First-principles data

the (001) HfTa2P surface in No. 63 (HfP termination above Ta) was studied in r2SCAN meta-GGA, where its WF equals 3.66 eV. Within r2SCAN+rVV10, the (110) ThNiPb surface in No. 216 (11.6 Å thick film) is found to have a WF of 3.62 eV. Within r2SCAN meta-GGA, the (11-1) Sc8CoCu2 surface in No. 12 is found to have a WF of 3.01 eV. The (110) surface of MgCu2-type SrAl2 in Fd-3m (ending in Al over SrAl) was studied in r2SCAN meta-GGA, where its WF equals 4.03 eV. Within r2SCAN meta-GGA, the (001) Zr6RuOs2 surface in No. 139 is found to have a WF of 4.15 eV. Within r2SCAN meta-GGA, the (100) CrTe5 surface in No. 10 is found to have a WF of 5.25 eV. Within r2SCAN meta-GGA, the (10-11) Ba2LaFe3O9 surface in No. 164 (a half-occupied layer of FeO2 termination above LaO, FeO2 and BaO) is found to have a WF of 4.28 eV. the (010) ordered Ga0.75Al0.25 surface in No. 65 (2 Ga termination above GaAl) was studied in r2SCAN meta-GGA, where its WF equals 4.39 eV. Within r2SCAN meta-GGA, the (110) surface of Ba3LaS4 in P2/c (11.1 Å film) is found to have a WF of 1.39 eV. Within r2SCAN meta-GGA, the (011) Fe3Co surface in No. 71 (Fe termination above Co) is found to have a WF of 3.97 eV. Within r2SCAN meta-GGA, the (111) antiperovskite Ti3InC surface in No. 221 (Ti3In termination above C) is found to have a WF of 4.45 eV. the (001) Ni5Zn2Al surface in No. 139 (2 Ni termination above NiAl) was studied in r2SCAN meta-GGA, where its WF equals 4.80 eV. Within r2SCAN meta-GGA, the (001) HfTi3N surface in No. 31 (a half-occupied layer of N termination above HfTi3) is found to have a WF of 4.48 eV. Within r2SCAN meta-GGA, the (100) surface of La2IrPdAs2O2 in P-4m2 (ending in LaPdAsO over LaIrAsO) is found to have a WF of 3.32 eV. The (11-20) surface of HfTiNbN3 in P3m1 (4.6 Å film) was studied in GGA-PBEsol, where its WF equals 3.62 eV. Within r2SCAN meta-GGA, the (411) surface of FeIr8 in I4/mmm is found to have a WF of 5.26 eV.